Simulation summary

Within DFT-r2SCAN, Ir$_3$LaB (Cm) is found to have a cell volume V of 949.8 Å³ and a number of atoms in the cell of 60.
titanium (Ti) (Pm-3n) was studied in DFT-r2SCAN (remark: doubtful), where its unit cell volume equals 142.2 Å³, its number of atoms in the cell equals 8 and its volume per atom equals 17.78 Å³.
Within DFT-r2SCAN, Rb2Sn2O3 (R-3m) is found to have a cell volume V (hexagonal axes, 21 atoms) of 488.9 Å³.
Mg2Si (P4/nmm) was studied in DFT-PBEsol, where its conventional cell volume equals 118.4 Å³, its number of atoms in the cell equals 6 and its volume per atom equals 19.74 Å³.
Within DFT-r2SCAN, Zr$_2$HfPb$_3$O$_9$ (Cmmm) is found to have a unit cell volume of 428.7 Å³ and a number of atoms in the cell of 30.
Within DFT-r2SCAN, Cd2TeS (R3m) is found to have a unit cell volume (hexagonal axes) of 360.4 Å³ and a number of formula units Z of 3.
Rh2AgB (R-3m) was studied in DFT-r2SCAN, where its cell volume V (hexagonal axes) equals 156.2 Å³, its number of formula units Z equals 3 and its volume per atom equals 13.02 Å³.
InAlN$_2$ (P3m1) was studied in DFT-PBEsol, where its volume of the conventional unit cell equals 144.7 Å³, its number of formula units Z equals 3 and its volume per atom equals 12.06 Å³.
Within DFT-PBEsol, IrMn$_3$N (Pm-3m) (remark: not the ground state; doubtful) is found to have a unit cell volume (Z = 1) of 51.28 Å³.
Within DFT-r2SCAN, Ni$_3$Pt$_2$Fe$_3$Mn$_2$ (P4/mmm) (remark: doubtful) is found to have a volume of the conventional unit cell of 127.9 Å³ and a number of atoms in the cell of 10.
Within DFT-PBEsol, SnKP (P6$_3$mc) is found to have a volume of the conventional unit cell (6 atoms) of 173.0 Å³.
HgCd$_2$Se$_2$Te (Imm2) was studied in DFT-PBEsol, where its cell volume V equals 362.9 Å³, its number of atoms in the cell equals 12 and its volume per atom equals 30.24 Å³.
Within DFT-PBEsol, CoCu$_8$ (I4/mmm) is found to have a volume of the unit cell of 201.6 Å³, a number of atoms in the cell of 18 and a volume per atom of 11.20 Å³.
UZnBa$_2$O$_6$ (Fm-3m) was studied in r2SCAN+rVV10, where its conventional cell volume (40 atoms) equals 585.2 Å³ and its volume per atom equals 14.63 Å³.
Al$_3$InAsSb$_3$ (Cm) was studied in DFT-HSE06, where its unit cell volume equals 462.1 Å³, its number of atoms in the cell equals 16 and its volume per atom equals 28.88 Å³.
BiTaO$_5$ (C2/c) was studied in DFT-r2SCAN, where its conventional cell volume equals 476.8 Å³ and its number of atoms in the cell equals 28.
Within DFT-PBEsol, D022 Ni$_3$Nb is found to have a conventional cell volume of 95.14 Å³ and a number of formula units Z of 2.
Within DFT-r2SCAN, Pt$_2$ZrSi$_2$ (I4/mmm) is found to have a conventional cell volume of 160.7 Å³ and a number of formula units Z of 2.
Within DFT-r2SCAN, Ta$_4$Sr$_3$O$_{12}$ (Im-3) is found to have a unit-cell volume (Z = 2) of 509.6 Å³.
Within PET-OMat-S (machine-learned potential), MoZrSi$_2$ (Pmc2$_1$) is found to have a unit cell volume (Z = 2) of 126.8 Å³.
hafnium germanate (HfGeO$_4$) (Cmmm) was studied in DFT-PBEsol, where its unit-cell volume equals 132.7 Å³ and its number of atoms in the cell equals 12.
RuLaSrBaO$_6$ (F-43m) was studied in DFT-HSE06 (remark: not the ground state), where its unit cell volume equals 614.3 Å³, its number of atoms in the cell equals 40 and its volume per atom equals 15.36 Å³.
Within DFT-r2SCAN, Rb2SnF6 (P-3m1) is found to have a unit cell volume (Z = 1) of 151.4 Å³ and a volume per atom of 16.82 Å³.
NbTaHf$_2$O$_8$ (Cmm2) was studied in SevenNet-l3i5 (machine-learned potential), where its unit-cell volume equals 300.7 Å³, its number of formula units Z equals 2 and its volume per atom equals 12.53 Å³.
Within r2SCAN+rVV10, ScSn3Bi5 (P3m1) is found to have a volume of the conventional unit cell (Z = 8) of 2411 Å³ and a volume per atom of 33.48 Å³.
Hf$_2$O$_3$S (P2$_1$/c) was studied in DFT-r2SCAN, where its unit cell volume equals 301.2 Å³, its number of formula units Z equals 4 and its volume per atom equals 12.55 Å³.
VNb$_4$Si$_3$ (I4/mcm) was studied in DFT-r2SCAN, where its conventional cell volume (32 atoms) equals 490.2 Å³ and its volume per atom equals 15.32 Å³.
Within HSE06+D3, PbO (P4/nmm) is found to have a volume of the unit cell (4 atoms) of 76.48 Å³.
rock-salt lanthanum antimonide (Fm-3m) was studied in vdW-DF2, where its unit cell volume (Z = 4) equals 304.3 Å³ and its volume per atom equals 38.04 Å³.
cesium tellurium bromide (Cs$_2$TeBr$_6$) (P-3m1) was studied in DFT-r2SCAN, where its cell volume V equals 340.3 Å³ and its number of atoms in the cell equals 9.
MnSi4 (Im-3m) was studied in MACE-MPA-0 (machine-learned potential), where its unit-cell volume (10 atoms) equals 152.3 Å³ and its volume per atom equals 15.23 Å³.
Within rigid-ion Morse (force field), Ca$_3$BaO$_4$ (C2/m) is found to have a cell volume V of 242.8 Å³, a number of formula units Z of 2 and a volume per atom of 15.17 Å³.